| crystal | symmetry | functional | cell volume [Å³] | number of formula units Z |
|---|---|---|---|---|
| GeRh | Pnma, #62 | vdW-DF3-opt2 | 121.4 | 4 |